First-principles data

* Ba-Cu-In compound Ba2CuIn7 (space group #115): r2SCAN meta-GGA plasma energy ħω_p 3.91 eV, √⟨v_F²⟩ 6.81 ×10⁵ m/s, ρ_0 × λ 23.0 ×10⁻¹⁶ Ω m², minimum plasma frequency 2.86 eV, largest principal value of ω_p 4.34 eV, figure of merit ρλ along the optimal transport axis 18.8 ×10⁻¹⁶ Ω m²
* c-Na3PS4: r2SCAN meta-GGA highest linear electro-optical (Pockels) coefficient 3.09 pm/V, max. electro-optic FOM (n³r) 23.9 pm/V, maximum n³r/ε with ε along the applied field 2.15 pm/V, optical refractive index 1.978
* magnesium cobalt tantalum oxide (Mg2CoTa2O8) (space group #15): r2SCAN+U vibrational free energy at 50 K 71 meV/atom, vibrational free energy at 100 K 69 meV/atom, vibrational free energy at 200 K 62 meV/atom, vibrational free energy at 298 K 47 meV/atom, vibrational free energy at 600 K -34 meV/atom, vibrational free energy at 1000 K -196 meV/atom
* Ca2Au (space group Cmce): TPSS DOS within ~0.2 eV of E_F 0.784 states/eV per atom
* InGa6P3As4 (space group #160): PET-OMAD-S+D3(BJ) (machine-learned potential) lowest q = 0 optical phonon frequency ν_opt (minus sign if imaginary) 32.17 1/cm
* protactinium plutonium molybdenum oxide (PaPuMoO6) (space group #163): r2SCAN+U number of electrons in occupied 5f states per Pu atom 4.8, band center ε_5f − E_VBM of occupied Pu states -2.00 eV, number of electrons in occupied 4d states per Mo atom 4.0, band center ε_4d − E_VBM of occupied Mo states -2.87 eV, number of electrons in occupied 2p states per O atom 4.7, band center ε_2p − E_VBM of occupied O states -3.56 eV
* In3P2Sb (space group I-4m2), at 2 GPa: r2SCAN meta-GGA lowest q = 0 optical phonon frequency ν_opt (minus sign if imaginary) 43.65 1/cm, mean κ_lat (T = 300 K) 14.94 W/(m·K), κ_L perpendicular to c at 300 K 17.34 W/(m·K), lattice thermal conductivity (κ_xx + κ_yy + κ_zz)/3 at 300 K with one isotope per element 15.01 W/(m·K)
* diamond (C), N_C defect: HSE06 hybrid DFT (remark: shallow levels aren't counted) q_max (most positive stable charge) 1 e, lowest stable q -1 e
* lanthanum bismuth aluminum oxide (LaBiAl2O6) (space group #44): r2SCAN meta-GGA mean on-site force constant Φ_ii of La 184 N/m, mean on-site force constant Φ_ii of Bi 189 N/m, mean on-site force constant Φ_ii of Al 303 N/m, mean on-site force constant Φ_ii of O 203 N/m
* rubidium osmium oxide (RbOs2O6) (space group #227): r2SCAN meta-GGA imaginary dielectric function ε_2 (interband only) at 3 eV 5.0, imaginary dielectric function ε_2 (interband only) at 5 eV 2.4
* ScTaN2 (space group R3m): r2SCAN meta-GGA imaginary dielectric function ε_2 (interband only) at 0.5 eV 2.4, imaginary dielectric function ε_2 (interband only) at 0.75 eV 2.6, imaginary dielectric function ε_2 (interband only) at 1 eV 2.6, imaginary dielectric function ε_2 (interband only) at 1.25 eV 2.6, imaginary dielectric function ε_2 (interband only) at 1.5 eV 2.7, imaginary dielectric function ε_2 (interband only) at 2 eV 24
* Sc3Ag4Ge4 (space group Immm): r2SCAN meta-GGA silver electric field gradient (V_zz) -2.93 ×10²¹ V/m², silver electric field gradient (EFG) asymmetry parameter 0.28